First-principles data

[MS-B86bl] triclinic C12H8Br2CuN4 (P-1): total spin moment per formula unit = 1.00 μB
[r2SCAN+rVV10] honeycomb Na2IrO3 (remark: the magnetic order is undecided): magnetic moment = 0.00 μB/formula unit